{"formula": "TaOsTe4", "sg": "Pmn2_1", "case": "189Os Mössbauer effect", "xc": "r2SCAN+rVV10", "mean isomer shift against a source of ¹⁸⁹Ir [mm/s]": 0.64}